Within r2SCAN, SnPtCe (P-62m) (remark: metallic, and in good metals electrons carry most of the heat) is found to have a B/G ratio of 2.08, a speed of longitudinal sound waves of 3.94 km/s, a shear sound velocity of 2.13 km/s, an average acoustic velocity of 2.38 km/s, a ΘD of 249 K and a minimal lattice thermal conductivity (k_min) of 0.56 W/m-K.
Al5P2AsN2 (I-4m2) (under 3 GPa) was studied in PBEsol, where its calculated band gap Eg equals 1.0 eV.
GaIr5Ti2B2 (P4/mbm) was studied in r2SCAN, where its plasma frequency ωp equals 3.47 eV, its square root of the mean-square Fermi velocity equals 4.09 ×10⁵ m/s, its ρ0 × λ equals 17.3 ×10⁻¹⁶ Ω m², its minimum plasma frequency equals 1.25 eV, its ħω_p (max) equals 5.74 eV and its resistivity × MFP along the best axis equals 6.28 ×10⁻¹⁶ Ω m².
Within HSE06, a randomly substituted solid solution of InLuO3 (Ia-3) is found to have a calculated band gap Eg of 3.8 eV.